Computed values

Q: What does DFT (PBEsol) give for orthorhombic Sc8BiSbTe6 (Fmm2, orthorhombic)?
A: The density of states within about 0.4 eV of the Fermi level is 0.656 states/eV per atom.

Q: What does r2SCAN meta-GGA give for Au5CdSi (P4/mmm)?
A: The energy above competing phases is 7 meV/atom and the states at Fermi level is 0.30 per eV per atom.

Q: What does r2SCAN meta-GGA give for monoclinic EuV2O6 (C2/m, monoclinic)?
A: The mean Bader basin volume (Eu) is 16.5 Å³, the mean Bader basin volume (V) is 7.3 Å³ and the mean Bader basin volume (O) is 16.5 Å³.

Task: estimate the r2SCAN meta-GGA result for triclinic Rb2IF5 (P-1, triclinic).
Answer: field gradient Vzz (Rb) 2.37 ×10²¹ V/m², field gradient's asymmetry (Rb) 0.13, quadrupole coupling size (Rb) 7.66 MHz, highest NQR line (Rb) 3.84 MHz, field gradient Vzz (I) -224 ×10²¹ V/m² and field gradient's asymmetry (I) 0.02

Task: estimate the r2SCAN meta-GGA result for Ta2Pd9Sn (P4/mmm).
Answer: plasma frequency 2.31 eV, rms Fermi velocity 2.31 ×10⁵ m/s, resistivity times mean free path 23.6 ×10⁻¹⁶ Ω m², lowest plasma frequency 1.68 eV, highest plasma frequency 2.57 eV and resistivity times mean free path along best axis 19.8 ×10⁻¹⁶ Ω m²

Q: What does r2SCAN+rVV10 give for triclinic C14H38N4NiO10 (P-1, triclinic)?
A: The elastic constant (C44) is 10.9 GPa, the elastic constant (C55) is 4.7 GPa, the elastic constant (C66) is 4.6 GPa, the elastic constant (C14) is -0.5 GPa, the elastic constant (C15) is -2.1 GPa and the elastic constant (C16) is -0.9 GPa.

Q: What does HSE06 hybrid DFT give for CaMoO4 (I41/amd)?
A: The electronic permittivity is 3.06, the lowest optical vibration at Γ is 83 cm⁻¹ and the highest vibration at Γ, with the longitudinal shift is 973 cm⁻¹.

Task: estimate the HISS+SOC result for tetragonal HgInAlTe4 (I-4, tetragonal).
Answer: elastic constant C13 24.45 GPa, elastic constant C33 44.54 GPa, elastic constant C44 24.87 GPa, Poisson's ratio (Hill average) 0.259, longitudinal speed of sound in a polycrystal 2.967 km/s and transverse speed of sound in a polycrystal 1.693 km/s

Task: estimate the r2SCAN meta-GGA result for monoclinic Sc4Ta2Sn3C3 (C2/c, monoclinic).
Answer: nearest neighbours (Ta–C) 2.15 Å, nearest neighbours (Sc–C) 2.30 Å and nearest neighbours (Sc–Sn) 3.05 Å

Q: What does r2SCAN meta-GGA give for La3Au5Si2 (Pm)?
A: The density is 10.46 g/cm³, the energy above competing phases is 28 meV/atom, the cohesive energy is 4.67 eV/atom and the states at Fermi level is 0.45 per eV per atom.

Task: estimate the r2SCAN+rVV10 result for triclinic C11H16N2O3 (P-1, triclinic).
Answer: electron density of states mass 9.4 m_e, effective density of conduction states at 300 K 7.2e+20 per cm³, distance to the next conduction band 0.07 eV, hole mass 6.1 m_e, hole density of states mass 5.0 m_e and effective density of valence states at 300 K 2.8e+20 per cm³

Task: estimate the r2SCAN meta-GGA result for orthorhombic BaTe2O6 (Cmcm, orthorhombic).
Answer: shear modulus 38 GPa and Young's modulus 100 GPa

Q: What does r2SCAN+rVV10 give for rhombohedral NaTmS2 (R-3m, rhombohedral) (remark: 4f moments left out)?
A: The magnetic moment is 0.00 μB per atom.

Task: estimate the HSE06 hybrid DFT result for orthorhombic Cs2PdO2 (Immm, orthorhombic) (lattice parameters set to Rb2PdO2 values).
Answer: calculated band gap 2.72 eV

Q: What does r2SCAN meta-GGA give for tetragonal Ti8CO4 (P-4m2, tetragonal)?
A: The density is 5.09 g/cm³.

Q: What does r2SCAN + SOC give for n-type carriers in hexagonal Tm2NiAs2 (P6_3/mmc, hexagonal) (remark: The undoped crystal's own electrons and holes change the coefficient by 10 μV/K or more up to 10²¹ per cm³ at 300 K, up to 10²¹ at 600 K and up to 10²¹ at 900 K, and the second set's often at heavier doping and lower temperature too. Those values hang on the overlap, and on giving electrons and holes the same relaxation time. r2SCAN can close a real gap. In the DFT code and without spin-orbit coupling, HSE06 gives these bands no gap)?
A: The highest power factor over relaxation time (300 K) is 3.7 ×10¹⁰ W/(m K² s), the highest power factor over relaxation time (600 K) is 9.2 ×10¹⁰ W/(m K² s) and the highest power factor over relaxation time (900 K) is 14 ×10¹⁰ W/(m K² s).

Task: estimate the HSE06 hybrid DFT result for monoclinic Na2MnTiS4 (P2/m, monoclinic).
Answer: calculated band gap 0.00 eV

Q: What does HSEsol give for tetragonal Sc3Zn2Ga (P4/mmm, tetragonal)?
A: The density of states within about 0.2 eV of the Fermi level is 0.499 states/eV per atom.

Task: estimate the r2SCAN meta-GGA result for monoclinic Ca4Zn3Ga5 (Pm, monoclinic).
Answer: shear modulus 42.2 GPa, Young's modulus 101 GPa, Poisson ratio 0.20, density 4.71 g/cm³, hydrostatic bulk modulus 55.4 GPa and universal anisotropy index 0.26

Q: What does DFT (PBEsol) give for K3RbZnP2 (R3m)?
A: The volume is 34.4 Å³ per atom.

Q: What does r2SCAN meta-GGA give for LiBaF4 (P-1)?
A: The hole mass (at 22° from [10−1]) is 12 m_e, the hole mass (at 14° from the normal to the ac plane) is 16 m_e and the hole mass (at 6° from [101]) is 22 m_e.

Task: estimate the r2SCAN meta-GGA result for the 193Ir Mössbauer spectrum of La2RhIr3 (R-3m).
Answer: isomer shift against Ir metal (Ir) 1.18 mm/s

Task: estimate the r2SCAN meta-GGA result for Y6SbP2S3 (C2/m).
Answer: resistivity times mean free path along worst axis 32.1 ×10⁻¹⁶ Ω m²

Q: What does r2SCAN meta-GGA give for CaHg(CO3)2 (R-3)?
A: The energy above hull is 0.0 meV/atom, the cohesive energy is 5.21 eV/atom, the density is 4.88 g/cm³ and the formation energy with spin-orbit coupling is -1.725 eV/atom.

Task: estimate the r2SCAN meta-GGA result for monoclinic Na2AcIO6 (P2_1/c, monoclinic).
Answer: energy above hull 0.0 meV/atom, cohesive energy 4.18 eV/atom, density 5.87 g/cm³ and formation energy with spin-orbit coupling -1.770 eV/atom

Task: estimate the HSE06 hybrid DFT result for W incorporated on the Si sublattice in hafnon (HfSiO4).
Answer: transition level above valence band (+2/+1) 3.25 eV, transition level below conduction band (+2/+1) 3.99 eV, transition level above valence band (+1/0) 4.69 eV, transition level below conduction band (+1/0) 2.54 eV, transition level above valence band (0/-1) 5.28 eV and transition level below conduction band (0/-1) 1.95 eV

Task: estimate the r2SCAN+rVV10 result for a (20-1)-oriented surface of monoclinic CaSb2F8 (C2/m, monoclinic) (terminated by F over F and 2 F).
Answer: outer atoms move out from slab middle (F) 0.04 Å

Task: estimate the r2SCAN+rVV10 result for Cs3Tl3CaCl8 (R-3m).
Answer: mean Bader charge (Cs) 0.86 e, mean Bader charge (Tl) 0.74 e, mean Bader charge (Ca) 1.60 e and mean Bader charge (Cl) -0.80 e

Q: What does r2SCAN with HSE06 band edges give for interstitial H in monoclinic Sr2YTaO6 (P2_1/c, monoclinic) (in the growth environment that most promotes this defect)?
A: The formation energy with Fermi level at valence band top (charge +1) is -1.91 eV and the formation energy with Fermi level at valence band top (charge -1) is 6.43 eV.

Task: estimate the r2SCAN meta-GGA result for tetragonal CaCoRuP2 (I-4m2, tetragonal).
Answer: colour CIELAB (L*) 75, colour CIELAB (a*) -3, colour CIELAB (b*) 3 and colour CIELAB (C*) 4

Task: estimate the r2SCAN meta-GGA result for tetragonal V4WMn5 (P4/mmm, tetragonal).
Answer: bulk modulus 105 GPa

Q: What does r2SCAN meta-GGA give for cubic SrNiSi (P2_13, cubic)?
A: The interband ε2 (0.5 eV) is 23, the interband ε2 (0.75 eV) is 34, the interband ε2 (1 eV) is 34, the interband ε2 (1.25 eV) is 23, the interband ε2 (1.5 eV) is 19 and the interband ε2 (2 eV) is 20.